First-principles data

Formula	Symmetry	Case	Method	Remark	Result
vanadium iron aluminum silicide VFe4AlSi2	R-3m	molybdenum substitutional on vanadium (Mo_V), site fraction 1/4	PET-OMat-S (machine-learned potential)	-	substitution energy E_sub 1.5 eV
scandium niobium oxide ScNbO4	Cmcm	element: O	r2SCAN, with a core hole	-	mean O 1s BE (with core hole) 528.03 eV; span of 1s XPS binding energies over all oxygen sites 0.53 eV
francium gadolinium tungsten oxide FrGdW2O8	C2/c	-	r2SCAN+U	-	E_above_hull 9 meV/atom; volumetric mass density 8.55 g/cm^3
TiTaO4	Pc	-	r2SCAN+U	-	depth of the opposite-spin VBM below the overall VBM 2.75 eV; energy of the other spin channel's band edge above the conduction band minimum 0.35 eV
cubic Si3N4	-	arsenic substitutional on silicon (AsSi), site at 0.12 0.12 0.12, multiplicity 8, Wyckoff letter a	r2SCAN with HSE06 band edges	further charges may be stable	number of unpaired spins in charge state +1 0.00; number of unpaired spins in charge state 0 1
barium iron carbide BaFe2C2	I4/mmm	-	AM05	without LO-TO splitting	top zone-centre optical mode 625 cm^-1
CuI2Cl	P21/m	-	r2SCAN+rVV10	-	E_above_hull 68 meV/atom; E_coh 2.38 eV per atom; volumetric mass density 4.99 g/cm^3; formation energy with SOC -0.295 eV per atom
Sc3As2Se	Immm	-	DFT-r2SCAN	-	mean atomic volume 20 Å3/atom
zinc beryllium selenide ZnBeSe2	I-42d	-	DFT-r2SCAN	-	static relative permittivity 9
MgCdS2	P1	-	DFT-r2SCAN	-	electronic band gap at the r2SCAN level without SOC 2.45 eV
barium lead cobalt oxide BaPbCo2O6	P-6m2	ferromagnetic	LAK	-	electronic density of states near the Fermi level (within about 0.2 eV) 0.401 states/eV per atom; degree of spin polarisation around E_F -99.97 %; largest local spin magnetic moment μ_spin 0.775 Bohr magnetons
Ag2Au9Ga intermetallic	P4/mmm	-	DFT-r2SCAN	-	Fermi-level density of states 0.28 per eV per atom
hafnium iodide HfI4	C2/c	native iodine interstitial (I_i), at the chemical potential limit most favorable to the defect	r2SCAN+rVV10 with HSE06 band edges	-	defect formation energy ΔH_D,q (q = +3, E_F = E_V) 1.68 eV; defect formation energy ΔH_D,q (q = +1, E_F = E_V) 1.33 eV; defect formation energy ΔH_D,q (q = 0, E_F = E_V) 2.96 eV; defect formation energy ΔH_D,q (q = -1, E_F = E_V) 4.32 eV
Na3BP2	P21/c	gadolinium substitutional on sodium (GdNa), at (0.24, 0.07, 0.98) on a 4e lattice site	r2SCAN with HSE06 band edges	-	no-phonon line energy for electron trapping by the defect in charge state +2 1.40 eV; E_rel (e⁻ capture at q = +2) 0.44 eV; average phonon energy for electron capture in charge state +2 33 meV; lower bound on the electron–phonon coupling strength (Huang–Rhys S) for electron capture at defect charge +2 13.2; PL band maximum ħω_max for radiative capture of a CBM electron in charge state +2 0.96 eV
Na2AuBi	Cmcm	-	DFT-r2SCAN	-	volumetric mass density 7.08 g/cm^3; formation energy with respect to competing phases -35 meV/atom; E_coh 2.41 eV per atom
ordered Ba2CaSn0.5Ge0.5Te4	C2/m	-	DFT-r2SCAN	-	excess enthalpy over a mechanical mixture of P2/m Ba2CaSnTe4 and P2/m Ba2CaGeTe4 1.898 meV/atom
LaMg3Ga2 intermetallic	Immm	-	DFT-r2SCAN	-	plasma energy ħω_p 2.24 eV; rms band velocity at the Fermi level 4.70 ×10⁵ m/s; ρ_0 × λ 48.4 ×10⁻¹⁶ Ω m²; lowest plasma frequency ω_p 2.08 eV; largest intraband plasma frequency 2.41 eV; figure of merit ρλ along the optimal transport axis 43.2 ×10⁻¹⁶ Ω m²
La5AgSn2 intermetallic	I4/mmm	-	DFT-r2SCAN	-	plasma energy ħω_p 3.22 eV; rms band velocity at the Fermi level 3.49 ×10⁵ m/s; ρ_0 × λ 17.5 ×10⁻¹⁶ Ω m²; lowest plasma frequency ω_p 2.66 eV; largest intraband plasma frequency 3.46 eV; figure of merit ρλ along the optimal transport axis 15.4 ×10⁻¹⁶ Ω m²
Pt3Ag7	Amm2	-	DFT-r2SCAN	-	C_abs/V of a small sphere in water (400–700 nm) 20 μm²/μm³; C_abs/V of a small sphere in water (700–1350 nm) 4.9 μm²/μm³
FeNi2AsO6	R3	-	r2SCAN+U	-	c_v at 298 K 0.535 J/(g K)
rubidium sulfide Rb2S2	P-62m	rubidium monovacancy (VRb), 3g position, fractional coordinates 0.64, 0, 0.5, growth environment where the defect forms most readily	r2SCAN+rVV10 with HSE06 band edges	further charges may be stable	defect formation energy ΔH_D,q (q = 0, E_F = E_V) 0.68 eV; defect formation energy ΔH_D,q (q = -1, E_F = E_V) 2.10 eV
Bi2Se2BrCl	Pm	-	HSE06+D3(BJ)	-	mean atomic volume 29 Å3/atom
In7GaSe4S4	P3m1	-0.75% uniaxial strain along [0001]	rev-vdW-DF2	-	mean atomic volume 28 Å3/atom
C12H22N4	P-1	-	r2SCAN+rVV10	-	carbon 2p occupation number per atom 2.8; occupied C 2p band center relative to the valence band maximum -5.90 eV; hydrogen 1s occupation number per atom 0.7; occupied H 1s band center relative to the valence band maximum -6.07 eV; nitrogen 2p occupation number per atom 3.6; occupied N 2p band center relative to the valence band maximum -4.93 eV
ordered SiSe0.5S0.5	P21/m	(012) face	r2SCAN+rVV10	-	surface energy per unit area 0.5 J m⁻²
Na2TeO2F4	P42/mnm	-	derived from HSE06, and from the study of self-trapping (r2SCAN+rVV10, with the carrier's self-interaction removed), with any spin-orbit correction	-	calculated band gap (including any spin-orbit correction) minus the self-trapped hole level depth 1.83 eV
gold gallium telluride AuGa5Te8	C2	-	r2SCAN+rVV10	-	Pugh ratio (K/G) 1.79; longitudinal sound velocity 3.27 km s⁻¹; transverse acoustic velocity 1.85 km s⁻¹; Debye velocity 2.06 km s⁻¹; Debye temperature (Θ_D) 196 K; minimum lattice contribution to the thermal conductivity 0.40 W m-1 K-1
MgFe2	P63/mmc	(10-10) surface, 8.3 Å film	DFT-PBEsol	-	surface energy per unit area 1.8 J m⁻²
rubidium manganese oxide Rb3MnO3	P21/c	-	r2SCAN+U	without LO-TO splitting	top zone-centre optical mode 626 cm^-1
zinc-blende GaAs	F-43m	Zn on Ga's site next to a vacancy of Ga	DFT-HSE06	Zn_Ga–v_Ga can rearrange into a lower defect; shallow levels aren't counted	most negative stable charge state -4 e
Hf3Zr2Mn intermetallic	Cmmm	-	DFT-r2SCAN	-	mean atomic volume 21 Å3/atom
TaNi2Pd intermetallic	I4/mmm	-	DFT-r2SCAN	-	shear modulus of elasticity 94.8 GPa; Young's modulus E 251 GPa; Poisson's ratio 0.32; volumetric mass density 12.8 g/cm^3; bulk modulus 236 GPa; universal elastic anisotropy (A_U) 0.58